When Cd1 Na2 S3 Si1 Te1 (Cm, no. 8) is calculated with r²SCAN, the electron band mass is 0.25 m_e.

When Cs1 F6 Fr1 Pb2 (Fm-3m, no. 225) is calculated with PBEsol, the electron band mass is 0.41 m_e.

When F9 Li2 Rb3 Rh1 (P-3m1, no. 164) is calculated with r²SCAN, the electron band mass is 23.00 m_e.

When Ga2 O4 Ra1 (P6_322, no. 182) is calculated with r²SCAN, the electron band mass is 0.35 m_e.

We ran r²SCAN+rVV10 on Al1 As2 K2 Na1 (Ibam, no. 72) and found that its electron band mass is 0.19 m_e.

When RuMo2Se4 (P-1) is calculated with r²SCAN, the electron band mass is 1.00 m_e.

When ordered In0.5Ga0.5Se0.25S0.75 (Pm, no. 6) is calculated with r²SCAN, the electron band mass is 0.40 m_e.

When Ca2 Cl2 O3 Si1 (I4/m, no. 87) is calculated with r²SCAN, the electron band mass is 0.50 m_e.

We ran r²SCAN on Cl1 O3 Ti1 Tm1 (C2/m, no. 12) and found that its electron band mass is 5.80 m_e.

When Cu1 Ni1 O8 S2 (P2_1/c, no. 14) is calculated with r²SCAN+U, the electron band mass is 11.00 m_e.

We ran r²SCAN on O6 Pd1 Pu1 Sr1 (P-31c, no. 163) and found that its electron band mass is 32.00 m_e.

We ran rev-vdW-DF2 on F1 I3 (Cmc2_1, no. 36) and found that its electron band mass is 0.35 m_e.

We ran r²SCAN+rVV10 on Sr2HoPaBi4 (P2/m) and found that its electron band mass is 2.90 m_e.

We ran r²SCAN on F6 Ta1 Tl1 (R-3, no. 148) (remark: doubtful) and found that its electron band mass is 3.62 m_e.

When Al1 H2 Rb1 (Pnma, no. 62) is calculated with r²SCAN, the electron band mass is 0.28 m_e.

When pyrite-type SiN2 is calculated with GFN1-xTB (tight binding), the electron band mass is 1.91 m_e.

We ran r²SCAN+U on Fe1 O12 P3 Ti2 (R-3c, no. 167) and found that its electron band mass is 24.00 m_e.

We ran r²SCAN on Au1 H4 Na3 (Pmn2_1, no. 31) and found that its electron band mass is 0.60 m_e.

We ran r²SCAN on Ba2ZnAsSb (P21/m) (remark: doubtful) and found that its electron band mass is 0.27 m_e.

We ran r²SCAN+rVV10 on Br2 Cl1 Rb1 (R3m, no. 160) and found that its electron band mass is 1.20 m_e.

We ran r²SCAN on Hg1 P2 (P2_1/c, no. 14) and found that its electron band mass is 0.22 m_e.

We ran r²SCAN-L on Cl6 Cs2 Ga1 Li1 (P-3m1, no. 164) and found that its electron band mass is 0.89 m_e.

We ran r²SCAN+rVV10 on Ag2SiSe3 (P21/c) and found that its electron band mass is 0.17 m_e.

We ran HSE06+D3 on H4NI (P4/nmm) and found that its electron band mass is 0.31 m_e.